Calculated properties

In3NPAs (space group P3m1), at 4 GPa | r²SCAN | volume change -4.751 %
InGa$_{2}$Al$_{3}$P$_{6}$ (space group #115), at 1 GPa | r²SCAN | volume change -1.149 %
Mg2HgZn2Te5 (space group R3m), at 2 GPa | HSE06 | volume change -4.316 %
Ti$_{3}$PtS$_{8}$ (space group #166), at 4.5 GPa | r2SCAN+D3(BJ) | volume change -8.286 %
Co4PtNi (space group P6/mmm), at 6 GPa | r²SCAN | volume change -2.596 %
tetradecafluoropentacene (space group #12), at 2 GPa | HSE06+D3 (remark: doubtful: two programs disagree under rVV10) | volume change -10.51 %
RbYS$_{2}$ (space group #166), at 1 GPa | PBEsol | volume change -2.028 %
titanium(IV) carbide (space group #194), at 8 GPa | r²SCAN | volume change -3.112 %
Rb$_{2}$CdF$_{2}$Cl$_{2}$ (space group #139), at 4.5 GPa | r²SCAN | volume change -10.42 %
Mg$_{2}$Sc$_{2}$Co (space group #139), at 4 GPa | PBEsol | volume change -5.712 %
ordered In$_{0.4}$Al$_{0.6}$P$_{0.4}$Sb$_{0.6}$ (space group #160), at 1 GPa | r²SCAN | volume change -1.637 %